DFT results

Task: estimate the r2SCAN result for Ru2ZrAl (P4/mmm).
Answer: cell volume per atom 15.3 Å³/atom

Q: What does r2SCAN give for the (010) surface of In2Mo3O12 (C2/c)?
A: The surface energy is 0.16 J/m2.

Task: estimate the mBEEF result for C4H12Br4FeAs (F-43m) (at 3 GPa) (remark: doubtful).
Answer: conduction-band effective mass 6.79 m_e

Q: What does HSE06 give for AgC₄CuN₆ (Amm2, No. 38)?
A: The theoretical direct gap E_g,dir is 3.628 eV.

Task: estimate the r2SCAN result for InNiSc₃ (P6₃/mmc, No. 194).
Answer: V_zz at the Sc nucleus -4.60 ×10²¹ V/m², electric field gradient asymmetry η at the scandium nucleus 0.33, magnitude of the Sc quadrupole coupling constant 24.5 MHz, highest pure quadrupole resonance frequency of scandium 5.19 MHz, V_zz at the Ni nucleus -4.68 ×10²¹ V/m² and electric field gradient asymmetry η at the nickel nucleus 0.00

Task: estimate the r2SCAN result for Pd₇Sb₃ (C2/m, No. 12).
Answer: R(450 nm) 47 %, R(550 nm) 52 %, R(633 nm) 56 % and R(650 nm) 57 %

Q: What does r2SCAN give for Pd₅Si (C2/m, No. 12)?
A: The V_zz at the Si nucleus is -3.39 ×10²¹ V/m² and the electric field gradient asymmetry η at the silicon nucleus is 0.69.

Q: What does r2SCAN give for Ti3Te3S (P21/m)?
A: The resistivity × MFP, worst axis is 176 ×10⁻¹⁶ Ω m² and the transport spin polarization P_t is -13 %.

Q: What does r2SCAN + SOC give for Cd₂OSe (I4̄2d, No. 122) (remark: The undoped crystal's own electrons and holes change the coefficient by 10 μV/K or more up to 10¹⁸ per cm³ at 300 K, up to 10¹⁹ at 600 K and up to 10²⁰ at 900 K, and the second set's often at heavier doping and lower temperature too. Those values, of which some even have their sign reversed, hang on the gap, and on giving electrons and holes the same relaxation time. r2SCAN usually makes a gap too narrow. HSE06 gives these bands a gap of 0.81 eV)?
A: The intrinsic σ/τ at 300 K is 0.010 ×10¹⁸ per Ω m s, the intrinsic σ/τ at 600 K is 0.38 ×10¹⁸ per Ω m s and the intrinsic σ/τ at 900 K is 1.5 ×10¹⁸ per Ω m s.

Q: What does HSE06 give for AgBaCd₂F₈ (P1̄, No. 2)?
A: The theoretical E_g (direct) is 3.10 eV.

Task: estimate the r2SCAN result for N₄YZr₃ (Pm3̄m, No. 221).
Answer: R(450 nm) 12 %, R(550 nm) 90 %, R(633 nm) 93 % and R(650 nm) 94 %

Q: What does r2SCAN+rVV10 give for Tl2Ag2Se3S (C2)?
A: The lightness (L*) is 62, the a* value is -4, the CIELAB b* is 6 and the CIELAB chroma is 7.

Q: What does r2SCAN give for Ba4Ag3Au (Pmm2)?
A: The E_form is -0.39 eV/atom.

Task: estimate the r2SCAN result for Au₂SbSe (Cm, No. 8).
Answer: V_zz at the Sb nucleus 25.4 ×10²¹ V/m², electric field gradient asymmetry η at the antimony nucleus 0.29, magnitude of the Sb quadrupole coupling constant 334 MHz, highest pure quadrupole resonance frequency of antimony 98.6 MHz, V_zz at the Se nucleus 10.3 ×10²¹ V/m² and electric field gradient asymmetry η at the selenium nucleus 0.68

Q: What does r2SCAN + SOC give for Ag₃KS₄Ti (P4̄3m, No. 215)?
A: The depth of the split-off band below the valence-band maximum is 0.075 eV, the spin-splitting energy ΔE (VB) is 0.00 meV and the spin-orbit-induced spin splitting in the conduction band is 0.00 meV.

Task: estimate the r2SCAN result for Ti 2p in gamma-CuTi (reference: titanium, in space group 194).
Answer: BE relative to E_F 453.77 eV, core-level shift -0.03 eV, core-level binding energy shift due to initial-state effects -0.08 eV and final-state contribution to the core-level shift 0.05 eV

Task: estimate the r2SCAN result for ordered CdS₀.₅Se₀.₅ (I4₁/amd, No. 141) (biaxially strained by +1.5% in the (001) plane).
Answer: minimum optical phonon frequency ω_min at the Γ point (imaginary modes negative) 39.15 cm-1

Q: What does HSE06 + SOC give for electrons in AgPSe3 (C2/m)?
A: The absolute Seebeck coefficient S(T = 900 K) at doping level N = 1e+18 cm⁻³ is -726 μV K⁻¹, the absolute Seebeck coefficient S(T = 900 K) at doping level N = 1e+19 cm⁻³ is -530 μV K⁻¹, the absolute Seebeck coefficient S(T = 900 K) at doping level N = 1e+20 cm⁻³ is -334 μV K⁻¹ and the absolute Seebeck coefficient S(T = 900 K) at doping level N = 1e+21 cm⁻³ is -148 μV K⁻¹.

Q: What does PBEsol give for rutile-type iridium oxide ([001] axis strained uniaxially by +3%)?
A: The ρ_0 × λ (∥ c) is 14.78 10⁻¹⁶ Ω m², the E_strained − E_unstrained is 15.39 meV per atom and the uniaxial stress (tension positive) is 15.91 GPa.

Task: estimate the r2SCAN, against HSE06's band edges result for a substitutional F impurity at the O site in alumotantite (aluminum tantalate).
Answer: E_C − E_D 0.79 eV and depth of the defect's deepest level from the nearer band edge 0.79 eV

Q: What does r2SCAN+rVV10 give for Al₀.₆₂Hf₀.₂₄Sc₀.₁₄O₁.₆₂ glass (remark: a learned potential made the glass)?
A: The harmonic lattice specific heat C_V at 500 K is 0.610 J g⁻¹ K⁻¹ and the harmonic lattice specific heat C_V at 600 K is 0.638 J g⁻¹ K⁻¹.

Q: What does r2SCAN shifted to the HSE06 gap give for InLaOP (R3̄m, No. 166)?
A: The long-wavelength index of refraction is 2.86, the clamped-ion dielectric permittivity ε(∞) is 8.17, the refractive index at 589 nm is 3.23, the optical birefringence (λ → ∞) is 0.142, the birefringence at 589 nm is 0.355 and the photon energy at which the direct absorption coefficient reaches 1 μm⁻¹ is 2.46 eV.

Task: estimate the HSE06 result for the (001) surface of MgCd3Te4 (Amm2) (ending in half a plane of Cd over 2 Te, from the bulk band edges).
Answer: surface electron affinity (EA) 3.76 eV

Q: What does r2SCAN give for the (110) surface of GaAlN2 (Pmc21) (ending in GaAlN2 over GaAlN2)?
A: The surface energy is 2.14 J/m2.

Task: estimate the HSE06 + SOC result for holes in Mg2BN2Br (C2/c).
Answer: peak τ-scaled power factor σS²/τ at 300 K 15 ×10¹⁰ W/(m K² s), peak τ-scaled power factor σS²/τ at 600 K 27 ×10¹⁰ W/(m K² s) and peak τ-scaled power factor σS²/τ at 900 K 33 ×10¹⁰ W/(m K² s)

Task: estimate the r2SCAN+U result for O₆Sc₂W (P4₂/mnm, No. 136).
Answer: E_form -3.20 eV/atom

Q: What does r2SCAN + SOC give for n-type carriers in CdP₄Si₂Zn (I4̄, No. 82)?
A: The absolute Seebeck coefficient S(T = 300 K) at doping level N = 1e+18 cm⁻³ is -429 μV K⁻¹, the absolute Seebeck coefficient S(T = 300 K) at doping level N = 1e+19 cm⁻³ is -244 μV K⁻¹, the absolute Seebeck coefficient S(T = 300 K) at doping level N = 1e+20 cm⁻³ is -125 μV K⁻¹ and the absolute Seebeck coefficient S(T = 300 K) at doping level N = 1e+21 cm⁻³ is -38 μV K⁻¹.

Q: What does r2SCAN+rVV10 give for C12H14CoN4O6 (P-1)?
A: The mean atoms-in-molecules (AIM) charge on Co is 1.44 e, the mean atoms-in-molecules (AIM) charge on C is 0.66 e, the mean atoms-in-molecules (AIM) charge on O is -1.26 e, the mean atoms-in-molecules (AIM) charge on N is -1.29 e and the mean atoms-in-molecules (AIM) charge on H is 0.24 e.

Task: estimate the r2SCAN result for ScZr2AgN (P4/mmm).
Answer: N_3d(E_F) of Sc in states/(eV·Sc atom) 0.52, N_4d(E_F) of Zr in states/(eV·Zr atom) 0.67, N_4d(E_F) of Ag in states/(eV·Ag atom) 0.12 and N_2p(E_F) of N in states/(eV·N atom) 0.039

Task: estimate the r2SCAN result for Cu₈GaMg₃ (R3m, No. 160).
Answer: plasma frequency ω_p 6.04 eV, Fermi-surface rms average of v_F 7.07 ×10⁵ m/s, resistivity–mean free path product (ρλ) 10.6 ×10⁻¹⁶ Ω m², lowest Drude plasma frequency 5.77 eV, ω_p,max 6.55 eV and ρ × λ (best axis) 9.12 ×10⁻¹⁶ Ω m²

Q: What does HSE06 give for Sr2PuO4 (Pbam)?
A: The theoretical E_g (direct) is 3.51 eV.

Task: estimate the r2SCAN result for RuV₈ (I4/mmm, No. 139).
Answer: electron occupation of the 3d subshell per vanadium atom 4.0, centre of gravity of the occupied V 3d states with respect to the Fermi energy -1.46 eV, electron occupation of the 4d subshell per ruthenium atom 7.3 and centre of gravity of the occupied Ru 4d states with respect to the Fermi energy -3.11 eV